Computed values

r2SCAN+rVV10 predicts that Ge2TeSe [R3m] has a single-axis rms displacement u_rms (Ge, 0 K) of 0.049 angstrom, a single-axis rms displacement u_rms (Te, 0 K) of 0.042 angstrom and a single-axis rms displacement u_rms (Se, 0 K) of 0.049 angstrom.